DFT results

Within r²SCAN+rVV10, Pa2NiBi4 (P-4m2) is found to have a n(Pa 6d) per atom summed over filled states of 3.0, a n(Pa 5f) per atom summed over filled states of 1.8, a DOS-weighted average of E − EF over occupied Pa 5f states of -0.91 eV, a n(Ni 3d) per atom summed over filled states of 8.9, a DOS-weighted average of E − EF over occupied Ni 3d states of -2.21 eV and a n(Bi 6s) per atom summed over filled states of 1.6.
Within HSE06, tetragonal La2Zr2O5Se2 (I4/mmm, #139) (external pressure of 6 GPa) is found to have a lowest q = 0 optical phonon frequency ν_opt (minus sign if imaginary) of 50.11 1/cm.